DFT results

Within r2SCAN, Be2TeSe (I-42d) is found to have a unit cell volume of 316.6 Å³ and a number of formula units Z of 4.

Ag3TeS3 (P21/m) was studied in r2SCAN+SOC, where its cell volume V (Z = 2) equals 325.7 Å³.